First-principles data

formula & symmetry & functional & remark & result \\
\hline
BaMg2SbBi & P3m1 & r2SCAN meta-GGA & - & volume of the conventional unit cell 167.1 Å³; number of formula units Z 1 \\
CuTa2Sb3 & P-4m2, No. 115 & rev-vdW-DF2 & - & volume of the conventional unit cell 121.8 Å³; number of atoms in the cell 6 \\
mercury(II) bromide iodide & Cmc21, No. 36 & r2SCAN meta-GGA & - & volume of the conventional unit cell (Z = 4) 471.0 Å³ \\
CuIn8As7S32 & I-4, No. 82 & r2SCAN+rVV10 & - & volume of the conventional unit cell 2385 Å³; number of atoms in the cell 96 \\
K2Sm2IrO7 & R-3c, No. 167 & r2SCAN meta-GGA & - & volume of the conventional unit cell (hexagonal axes) 1038 Å³; number of atoms in the cell 72 \\
NaNbSe2 & P63/mmc & DFT-LDA & - & volume of the conventional unit cell 154.4 Å³; number of formula units Z 2 \\
Ca2SbTaO6 & I4/m, No. 87 & DFT-LDA & - & volume of the conventional unit cell (20 atoms) 263.0 Å³ \\
strontium yttrium tantalate & I4/m, No. 87 & HSE06 hybrid DFT & - & volume of the conventional unit cell (20 atoms) 281.6 Å³; volume per atom 14.08 Å³ \\
PdTlSb & P213 & r2SCAN meta-GGA & - & volume of the conventional unit cell 297.4 Å³; number of formula units Z 4 \\
AgBiP2S6 & P-1, No. 2 & B3LYP & it relaxed far from the starting structure & volume of the conventional unit cell 804.6 Å³; number of atoms in the cell 20 \\
NaAlS2 & P-4m2, No. 115 & r2SCAN+rVV10 & - & volume of the conventional unit cell 90.08 Å³; number of atoms in the cell 4 \\
germanium(IV) sulfide & P42/nmc, No. 137 & rVV10 & - & volume of the conventional unit cell 136.4 Å³; number of formula units Z 2; volume per atom 22.73 Å³ \\
Mn2GeO6 & P42/mnm, No. 136 & HSE06 hybrid DFT & - & volume of the conventional unit cell (Z = 2) 165.1 Å³ \\
BaCu2S2 & Pnma & r2SCAN meta-GGA & - & volume of the conventional unit cell 385.0 Å³; number of formula units Z 4 \\
Sc3Hf2ZrN6 & C2/m, No. 12 & PET-OMat-S (machine-learned potential) & - & volume of the conventional unit cell (Z = 2) 279.9 Å³; volume per atom 11.66 Å³ \\
YCuGe & P63mc, No. 186 & GGA-PBE & - & volume of the conventional unit cell 115.3 Å³; number of formula units Z 2 \\